MgAu6Ge2 (C2/m)
functional: r2SCAN
energy above hull: 126 meV/atom
cohesive energy: 3.39 eV/atom
states at Fermi level: 0.27 per eV per atom
unenhanced Sommerfeld coefficient: 5.85 mJ/(mol K²)
density: 13.36 g/cm³
formation energy with spin-orbit coupling: -0.062 eV/atom

Cr2VTe4 (C2/m)
functional: r2SCAN
energy above hull: 2 meV/atom
cohesive energy: 3.47 eV/atom
states at Fermi level: 0.33 per eV per atom
unenhanced Sommerfeld coefficient: 5.39 mJ/(mol K²)
density: 6.30 g/cm³
formation energy with spin-orbit coupling: -0.505 eV/atom

TiRh<sub>4</sub>Ga<sub>3</sub> (P4/mmm)
functional: r2SCAN
energy above hull: 8 meV/atom
cohesive energy: 5.20 eV/atom
states at Fermi level: 0.41 per eV per atom
unenhanced Sommerfeld coefficient: 7.68 mJ/(mol K²)
density: 10.07 g/cm³

Zr2Rh5ZnB2 (P4/mbm)
functional: r2SCAN
energy above hull: 1 meV/atom
cohesive energy: 6.08 eV/atom
states at Fermi level: 0.28 per eV per atom
unenhanced Sommerfeld coefficient: 6.7 mJ/(mol K²)
density: 9.72 g/cm³